With PET-MAD-S 1.6 (machine-learned potential), we obtain for rock-salt TiC in Fm-3m (+1.5% uniaxial strain along [001], other dimensions held) a lowest optical phonon at the zone centre (negative if imaginary) of 426.3 cm⁻¹.
With EAM (force field), we obtain for tetragonal Ni-Au compound NiAu in P4/nmm (remark: doubtful: it relaxed to a cell whose proportions differ from the given one's by over 8%) a lowest optical phonon at the zone centre (negative if imaginary) of 76.28 cm⁻¹.
With rev-vdW-DF2, we obtain for rhombohedral Mo4S3 (molybdenum sulfide) in R-3m a lowest optical phonon at the zone centre (negative if imaginary) of -55.15 cm⁻¹.
With rVV10, we obtain for rhombohedral CIN in R3m (under 4 GPa pressure) a lowest optical phonon at the zone centre (negative if imaginary) of 174.8 cm⁻¹.
With DFT (PBEsol), we obtain for rhombohedral Li-Sc-Co compound LiSc4Co2 in R-3m a lowest optical phonon at the zone centre (negative if imaginary) of 118.5 cm⁻¹.
Calculations on Sc2In2BN5 in R3m with hybrid DFT (HSE06) yield a lowest optical phonon at the zone centre (negative if imaginary) of -601.1 cm⁻¹.
With r2SCAN+rVV10, we obtain for VS2 in R-3m (remark: not the ground state; doubtful) a lowest optical phonon at the zone centre (negative if imaginary) of 231.2 cm⁻¹.
With DFT (PBEsol), we obtain for hexagonal K3BO3 in P63/m (in the unit cell of Tl3BO3) a lowest optical phonon at the zone centre (negative if imaginary) of 13.58 cm⁻¹, a mean electronic relative permittivity of 2.279 and a long-wavelength refractive index (mean over directions) of 1.510.
Calculations on monoclinic Pb4SiGe5 in Cm with DFT (PBEsol) yield a lowest optical phonon at the zone centre (negative if imaginary) of 27.36 cm⁻¹.
With PET-MAD-S 1.6 (machine-learned potential), we obtain for tetragonal BaZn3Si (barium zinc silicide) in I4mm a lowest optical phonon at the zone centre (negative if imaginary) of 82.66 cm⁻¹.
Calculations on hexagonal Sr-Pt compound SrPt5 in P6/mmm (biaxially strained by +1.2% in the (10-10) plane) with CHGNet 0.3.0 (machine-learned potential) yield a lowest optical phonon at the zone centre (negative if imaginary) of 43.54 cm⁻¹.
Calculations on rhombohedral PbBrI in R-3m with DFT-LDA yield a lowest optical phonon at the zone centre (negative if imaginary) of 18.38 cm⁻¹.
With SevenNet-l3i5 (machine-learned potential), we obtain for Rh2Ni3 in Immm (-1% biaxial strain in the (100) plane) a lowest optical phonon at the zone centre (negative if imaginary) of 92.21 cm⁻¹.
Calculations on rhombohedral Sc2YAlO6 (scandium yttrium aluminum oxide) in R-3 with DFT (r2SCAN) yield a lowest optical phonon at the zone centre (negative if imaginary) of 151.1 cm⁻¹, a mean lattice thermal conductivity at 300 K of 10.76 W/(m K), a lattice thermal conductivity across the c axis at 300 K of 11.58 W/(m K), a lattice thermal conductivity along the c axis at 300 K of 9.119 W/(m K) and a mean lattice thermal conductivity at 300 K with a single isotope of each element of 10.77 W/(m K).
As measured, ZnSe (F-43m) has an electronic permittivity of 5.8 and a refractive index of 2.41 (mid-infrared). Calculations on rhombohedral ZnSe (zinc selenide) in R3m with DFT (r2SCAN) yield a lowest optical phonon at the zone centre (negative if imaginary) of 38.01 cm⁻¹, a mean electronic relative permittivity of 6.319 and a long-wavelength refractive index (mean over directions) of 2.514.
With MACE-MPA-0+D3(BJ) (machine-learned potential), we obtain for cubic RbK2P (rubidium potassium phosphide) in Fm-3m a lowest optical phonon at the zone centre (negative if imaginary) of 86.83 cm⁻¹.